Computed values

AsSb (space group P63mc) by vdW-DF3-opt1 -> electronic DOS in a window of about ±0.2 eV centered on the Fermi energy 0.364 states/eV per atom, average band velocity magnitude at EF 4.099 10⁵ m/s
PrSeCl (space group P4/nmm), at the lattice parameters of PrTeCl by r2SCAN (remark: doubtful: the gap is so narrow that the bands may be crossed or inverted) -> computed energy gap 0.1 eV